DFT results

[optB86b-vdW] MoFeGa [Imm2], spins up-up-down: density of electronic states g(E) within roughly 0.4 eV on either side of the Fermi level = 0.734 states/eV per atom, maximum spin magnetic moment on a single atom = 0.000 μ_B, ΔE vs. the FM-start solution = 0.000 meV per Fe atom
[r²SCAN] post-perovskite CaRuO3, point defect In_Ru, substitution level 1/6: density of electronic states g(E) within roughly 0.4 eV on either side of the Fermi level = 0.639 states/eV per atom
[r²SCAN+SOC] tetragonal ordered Ta0.5Nb0.5Fe2Pt [#123], superlattice with 1/1 periodicity: density of electronic states g(E) within roughly 0.4 eV on either side of the Fermi level = 0.551 states/eV per atom, maximum spin magnetic moment on a single atom = 2.038 μ_B, largest orbital moment magnitude on any atom = 0.045 μ_B
[GGA-PBEsol] tetragonal Y4TaN5 [#79], point defect As_N (6-fold site), substitution level 1/20: density of electronic states g(E) within roughly 0.4 eV on either side of the Fermi level = 0.231 states/eV per atom
[r²SCAN] Sr3Ti2RuO9 [P-3m1]: density of electronic states g(E) within roughly 0.4 eV on either side of the Fermi level = 0.151 states/eV per atom, spin polarization around the Fermi energy = -98.11 %, maximum spin magnetic moment on a single atom = 1.251 μ_B
[SG4] orthorhombic MgHfZnCd [#38]: density of electronic states g(E) within roughly 0.4 eV on either side of the Fermi level = 0.399 states/eV per atom
[HSE] tetragonal BaCuSn3 [#107] (remark: doubtful): density of electronic states g(E) within roughly 0.4 eV on either side of the Fermi level = 0.193 states/eV per atom
[rev-vdW-DF2] AgC4As3 [Ima2]: density of electronic states g(E) within roughly 0.4 eV on either side of the Fermi level = 0.260 states/eV per atom
[SOGGA11] orthorhombic MgNiAg4Si2S8 [#38]: density of electronic states g(E) within roughly 0.4 eV on either side of the Fermi level = 0.372 states/eV per atom, spin polarization around the Fermi energy = -24.38 %, maximum spin magnetic moment on a single atom = 1.091 μ_B
[MGGAC] B1 ZrC, point defect Cd_Zr, dopant: Cd, 12.5%: density of electronic states g(E) within roughly 0.4 eV on either side of the Fermi level = 0.279 states/eV per atom
[r²SCAN+SOC] tetragonal AuCu2In [#119], neutral point defect In_Au, periodic cell with 36 atoms: density of electronic states g(E) within roughly 0.4 eV on either side of the Fermi level = 0.248 states/eV per atom
[GGA-PBEsol] HfRuCoAl [F-43m]: density of electronic states g(E) within roughly 0.4 eV on either side of the Fermi level = 0.239 states/eV per atom
[GGA-PBEsol] trigonal MgMoF6 [#163], -1.6% isotropic strain within the (0001) plane: density of electronic states g(E) within roughly 0.4 eV on either side of the Fermi level = 0.507 states/eV per atom, spin polarization around the Fermi energy = 99.99 %, maximum spin magnetic moment on a single atom = 1.244 μ_B, strain energy = 0.686 meV/atom, mean in-plane stress σ∥ (positive = tensile) = -0.697 GPa
[rev-vdW-DF2] tetragonal BaPdSn3 [#107]: density of electronic states g(E) within roughly 0.4 eV on either side of the Fermi level = 0.344 states/eV per atom
[r²SCAN+SOC] Nb2RuB2 [P4/mnc], Ga substituting for B, 1 in 16: density of electronic states g(E) within roughly 0.4 eV on either side of the Fermi level = 0.525 states/eV per atom
[HSE] ScRh3B [Pm-3m], neutral B vacancy, 35-atom cell: density of electronic states g(E) within roughly 0.4 eV on either side of the Fermi level = 0.494 states/eV per atom